α-BeCl2 [Ibam] | PET-OMAD-S+D3(BJ) (machine-learned potential) | cell volume V (12 atoms) 248.8 Å³ | volume per atom 20.73 Å³
NScTi₂ [No. 65] | r2SCAN meta-GGA | cell volume V (Z = 2) 120.9 Å³ | volume per atom 15.12 Å³
W2Nb [Cmcm] | DFT-LDA | cell volume V 191.9 Å³ | number of atoms in the cell 12 | volume per atom 15.99 Å³
AlGa₃GeSb₂Te [No. 8] | DFT (PBEsol) | cell volume V (Z = 2) 440.9 Å³
CuAu-ordered Ga2SbAs [P-4m2] | DFT (PBEsol) | cell volume V 102.3 Å³ | number of formula units Z 1 | volume per atom 25.57 Å³
Cd₄S₃Te [No. 38] | Stillinger-Weber (force field) | cell volume V 430.9 Å³ | number of atoms in the cell 16 | volume per atom 26.93 Å³
CaCo2As2 [I4/mmm] | DFT (PBEsol) | cell volume V 157.2 Å³ | number of atoms in the cell 10 | volume per atom 15.72 Å³
AgCuAl2 [I-4m2] | DFT-LDA | cell volume V 114.6 Å³ | number of formula units Z 2
NaCd2GaO4 [I-42m] | r2SCAN meta-GGA | cell volume V (Z = 2) 232.3 Å³
Cl₆CuDyRb₂ [No. 225] | DFT (PBEsol) | cell volume V 1051 Å³ | number of atoms in the cell 40 | volume per atom 26.28 Å³
La3Ni [Pnma] | DFT (PBEsol) | cell volume V 452.2 Å³ | number of formula units Z 4
Al₂Mg₆N [No. 225] | SCAN+rVV10 | cell volume V 644.2 Å³ | number of formula units Z 4
P₂Ru₃Ti [No. 26] | PET-MAD-S 1.6 (machine-learned potential) | cell volume V 160.1 Å³ | number of atoms in the cell 12
Ti2PdAuGa4 [Amm2] | DFT (PBEsol) | cell volume V 253.6 Å³ | number of formula units Z 2
PdRhV₂ [No. 123] | HSE06 hybrid DFT | cell volume V 53.91 Å³ | number of atoms in the cell 4
BaCu₃H₂O₁₀V₂ [No. 12] | r2SCAN meta-GGA | cell volume V 418.7 Å³ | number of formula units Z 2
PtS₂Se₂Sn [No. 164] | HSE06+D3(BJ) | cell volume V (Z = 1) 125.6 Å³
In₂Se₁₆Sn₂Sr₆Zn₃ [No. 199] | r²SCAN+rVV10 | cell volume V (116 atoms) 3226 Å³
Ag₃Mn₂O₅ [No. 2] | r²SCAN+U | cell volume V 233.4 Å³ | number of atoms in the cell 20
Co₂InSc [No. 51] | r2SCAN meta-GGA | cell volume V 132.5 Å³ | number of formula units Z 2
NaNbO₃ [No. 161] | r2SCAN meta-GGA | cell volume V (hexagonal axes) 358.1 Å³ | number of atoms in the cell 30
AgAsNaSb [No. 33] | HSE06 hybrid DFT | cell volume V (16 atoms) 404.6 Å³
O₆Rb₂Sr₂U [No. 12] | r2SCAN meta-GGA | cell volume V (22 atoms) 445.1 Å³
K₂LiSb [No. 216] | r²SCAN+D3(BJ) | cell volume V 467.4 Å³ | number of atoms in the cell 16
As₄CoNi₃Sc [No. 194] | r²SCAN+rVV10 | cell volume V (Z = 2) 272.3 Å³
O₁₃Si₄V₄ [No. 2] | r²SCAN+U | cell volume V 472.5 Å³ | number of formula units Z 2
C₈CsTe [No. 2] | r²SCAN+rVV10 | cell volume V (20 atoms) 380.4 Å³
CaCrF₆Li [No. 163] | r2SCAN meta-GGA | cell volume V (Z = 2) 218.9 Å³
AlB2-type B₂V [No. 191] | DFT (PBE) | cell volume V (Z = 1) 23.52 Å³
GeSi₅W₃ [No. 8] | DFT (PBE) | cell volume V 250.9 Å³ | number of formula units Z 2 | volume per atom 13.94 Å³
tetragonal F₂Sn | PET-MAD-S 1.6 (machine-learned potential) | cell volume V 216.3 Å³ | number of atoms in the cell 12
NaCl-type HgPo | r²SCAN+rVV10 | cell volume V 238.5 Å³ | number of atoms in the cell 8 | volume per atom 29.81 Å³